[PET-OMAD-S (machine-learned potential)] BaAgP (P63/mmc): S(298.15 K) = 124.80 J/(mol K)
[DFT-r2SCAN] BaCaCoN2 (C2/m, #12): constant-volume heat capacity at 50 K = 25.5 J/(mol K), constant-volume heat capacity at 100 K = 57.0 J/(mol K), constant-volume heat capacity at 200 K = 91.5 J/(mol K), constant-volume heat capacity at 298 K = 106.5 J/(mol K), constant-volume heat capacity at 600 K = 119.5 J/(mol K), constant-volume heat capacity at 1000 K = 122.5 J/(mol K)
[DFT-r2SCAN] AgScZrS4 (Imma): constant-volume heat capacity at 50 K = 42.0 J/(mol K), constant-volume heat capacity at 100 K = 93.8 J/(mol K), constant-volume heat capacity at 200 K = 143.5 J/(mol K), constant-volume heat capacity at 298 K = 158.9 J/(mol K), constant-volume heat capacity at 600 K = 170.8 J/(mol K), constant-volume heat capacity at 1000 K = 172.9 J/(mol K)
[DFT-r2SCAN] FeCo3 (C2/m, #12): hull distance = 10 meV/atom, atomisation energy per atom = 4.81 eV/atom, total density of states (TDOS) at E_F = 0.72 per eV per atom, band value of the electronic specific heat coefficient = 6.80 mJ/(mol K²), density ρ = 8.64 g/cm^3